Computed values

According to r²SCAN+U, orthorhombic NiCoFeO4 [Imma] has a 300 K effective density of valence-band states NV of 1.4e+20 cm^-3, a spacing between the uppermost valence band and the next one of like spin of 0.11 eV and an energy distance to the opposite-spin VBM of 0.66 eV.

At the r²SCAN+U level, monoclinic LaY3Ti4O12 [Pm] shows a 300 K effective density of valence-band states NV of 7.7e+20 cm^-3 and a spacing between the uppermost valence band and the next one of like spin of 0.02 eV.

According to r²SCAN+U, triclinic Mg10FeO11 [P-1] has a 300 K effective density of valence-band states NV of 7.2e+20 cm^-3, a spacing between the uppermost valence band and the next one of like spin of 1.94 eV and an energy distance to the opposite-spin VBM of 0.90 eV.

At the r²SCAN+U+rVV10 level, orthorhombic Na5CrCl8 [Cmmm] shows a 300 K effective density of valence-band states NV of 5.4e+20 cm^-3, a spacing between the uppermost valence band and the next one of like spin of 0.01 eV and an energy distance to the opposite-spin VBM of 0.09 eV.